| Compound | Space group | Case | Method | Remark | Result | experiment |
|---|---|---|---|---|---|---|
| Hg$_{3}$MgS$_{4}$ | #160 | +2.4% biaxial strain in the (0001) plane, other dimensions held | HSE06 | - | average nearest-neighbor distance 2.561 Å; minimum distance from Mg to its nearest neighbors 2.478 Å; maximum distance from Mg to its first-shell neighbors 2.545 Å | - |
| Fe2(C2O4)(HPO4)2·4H2O | P21/c | - | r2SCAN+U+rVV10 | - | valence-band hole effective mass at an angle of 3° to c 7.3 m_0; hole effective mass along b 11 m_0; hole mass 3° off the bc-plane normal 12 m_0 | - |
| RuIr$_{2}$TaSi$_{2}$ | #107 | - | LDA | doubtful: it includes the strain energy of another functional's geometry | formation energy from the elements -0.69 eV per atom | - |
| hexagonal V$_{2}$AlC(10-10) on trigonal CuScS$_{2}$(11-20) | - | - | r2SCAN+rVV10 | - | shortest distance across the interface 2.30 Å; interfacial dipole energy 0.22 eV | - |
| Zn$_{2}$Hg$_{2}$CdS$_{5}$ | #160 | - | SevenNet-l3i5 (machine-learned potential) | - | formation energy from the elements -0.48 eV per atom | - |
| Sc$_{2}$GeTe$_{4}$ | #12 | temperature: 300 | HSE06 | - | highest principal lattice thermal conductivity at 300 K from the Peierls–Boltzmann equation with the HSE06 hybrid functional 1.05 W/(m·K); directionally averaged lattice thermal conductivity κ$_{L}$ of the isotopically pure crystal at 300 K from the HSE06 phonon BTE 0.90 W/(m·K); fraction of the scattering of heat-carrying phonons arising from four-phonon (4ph) processes in an HSE06 Boltzmann transport calculation at 300 K 16.3 %; Λ$_{50}$ at 300 K (phonon BTE, HSE06) 7.7 nm; κ$_{lat}$ (a axis, 300 K, HSE06 BTE) 0.79 W/(m·K); bb component of the lattice thermal conductivity tensor at 300 K (BTE with HSE06 force constants) 1.05 W/(m·K) | - |
| CmPS$_{3}$ | #14 | - | r2SCAN+rVV10 | - | calculated minimum direct energy gap 1.66 eV | - |
| KBr4 | P-1 | - | r2SCAN+rVV10 | - | E above hull 32 meV atom⁻¹; atomisation energy per atom 2.17 eV per atom; volumetric mass density 3.57 g/cc | - |
| SnGe4 | Imma | - | PBEsol | - | average DOS within approximately ±0.2 eV of the Fermi level 0.065 states/eV per atom; polycrystalline shear modulus in the Voigt-Reuss-Hill approximation 36.38 GPa; aggregate Young's modulus Y (VRH) 90.72 GPa; Voigt-Reuss-Hill Poisson ratio ν$_{VRH}$ 0.247; H$_{V}$ (empirical estimate) 5.494 GPa; speed of sound (longitudinal, polycrystalline) 4.473 km s⁻¹ | - |
| La3WN5 | I4/mcm | - | r2SCAN | - | per-atom electron population of the occupied La(5d) states 1.4; DOS-weighted average of E − E$_{VBM}$ over occupied La 5d states -2.87 eV; per-atom electron population of the occupied La(4f) states 0.2; DOS-weighted average of E − E$_{VBM}$ over occupied La 4f states -1.76 eV; per-atom electron population of the occupied W(5d) states 3.5; DOS-weighted average of E − E$_{VBM}$ over occupied W 5d states -4.52 eV | - |
| In$_{2}$Ba$_{3}$O$_{5}$Se | #123 | - | SevenNet-0 (machine-learned potential) | - | formation energy from the elements -2.08 eV per atom | - |
| rhombohedral MoS$_{2}$(0001) on rhombohedral CuRhO$_{2}$(10-11) | - | - | r2SCAN+rVV10 with HSE06 band edges | - | valence band discontinuity ΔE$_{v}$ (positive if higher in the film) 0.21 eV; conduction band discontinuity ΔE$_{c}$ (positive if higher in the film) -0.67 eV | - |
| α-iron tetraphosphide | - | at 600 K | r2SCAN | - | ω at 50% κ$_{ph}$ accumulation (100 nm grains) 150 cm-1; ω at 90% κ$_{ph}$ accumulation (100 nm grains) 260 cm-1 | - |
| Os$_{2}$Ce | #227 | - | r2SCAN | - | DOS at E$_{F}$ 0.90 per eV per atom | - |
| zircon-type LuVO4 | I41/amd | +2.4% biaxial strain in the (001) plane, other dimensions held | LDA | - | calculated lowest direct bandgap 2.925 eV | unstrained LuVO4 (I41/amd): band gap 3.8 eV (single crystal) |
| La$_{0.5}$Y$_{0.5}$InO$_{3}$/PbSnO$_{3}$ interface grown on LaInO$_{3}$(001) | - | - | a dielectric-dependent hybrid with spin–orbit coupling | this method failed a lab check: barrier for electrons | conduction band discontinuity ΔE$_{c}$ (positive if higher in the second layer) -1.277 eV | - |
| Sr3GeO | Pnma | at 600 K | r2SCAN+rVV10 | - | median free path of the heat carriers 2.9 nm; median v$_{g}$ (heat carriers) 2.0 km s⁻¹; median phonon scattering time for heat-carrying modes 1.8 ps | - |
| K$_{3}$TbP$_{2}$O$_{8}$ | #11 | - | r2SCAN | - | effective mass of electrons 0.68 m_0 | - |
| FeTiSb | #216 | - | r2SCAN | - | Ti phonon band center 190 cm-1; Fe phonon band center 218 cm-1; Sb phonon band center 144 cm-1 | - |
| Ag$_{2}$Mg$_{9}$La$_{3}$ | #71 | - | r2SCAN | - | ρλ along the worst axis 28.2 ×10⁻¹⁶ Ω m² | - |
| Ti2TaAl5 | Pmm2 | - | HSE06 | - | formation energy from the elements -0.41 eV per atom | - |
| Co5Ge3 | Cmmm | - | r2SCAN | - | atomic volume 11.5 Å^3/atom | - |
| DyPdCu4 | F-43m | (311) surface | r2SCAN | - | surface energy 1.58 J/m^2 | - |
| UO$_{2}$Cl$_{2}$·H$_{2}$O | #11 | - | r2SCAN | - | non-SOC r2SCAN band gap 2.45 eV | - |
| AlAuO$_{2}$ | #122 | on the lattice of AgAlO2 | N12 | - | average DOS within approximately ±0.2 eV of the Fermi level 0.409 states/eV per atom | - |
| hexagonal CaAgAs(10-10) on orthorhombic GeS(100) | - | - | r2SCAN+rVV10 | - | work of separation W$_{sep}$ 0.94 J/m^2; shortest distance across the interface 2.53 Å | - |
| ZnBeTe$_{2}$ | #160 | +2.4% biaxial strain in the (0001) plane, other dimensions held | HSE06 | - | calculated lowest direct bandgap 2.784 eV | - |
| SnTeSe$_{4}$ | #10 | electron transport | HSE06 with spin–orbit coupling | - | (PF/τ)_max (300 K, abs(S) ≥ 100 μV/K) 2.5 ×10¹⁰ W/(m K² s); (PF/τ)_max (600 K, abs(S) ≥ 100 μV/K) 7.4 ×10¹⁰ W/(m K² s); (PF/τ)_max (900 K, abs(S) ≥ 100 μV/K) 19 ×10¹⁰ W/(m K² s) | - |
| Mn2(PO4)Cl | Pna21 | - | r2SCAN+U | - | average volume of manganese atoms by Bader partitioning 11.3 Å³; average volume of phosphorus atoms by Bader partitioning 2.8 Å³; average volume of oxygen atoms by Bader partitioning 14.8 Å³; average volume of chlorine atoms by Bader partitioning 29.0 Å³ | - |
| corundum-type Ta$_{2}$Mg$_{4}$O$_{9}$ | - | Li dopant on a Mg site, site 4d at 1/3 2/3 0.31 | DD-RSH-CAM | - | free-to-bound emission linewidth at 300 K (electron capture in charge state 0) 0.87 eV | - |
| PtSeO$_{4}$ | #82 | - | r2SCAN | - | effective mass of electrons 0.66 m_0 | - |
| Ba2Ag5In5 | Amm2 | - | r2SCAN | - | DOS at E$_{F}$ 0.39 per eV per atom | - |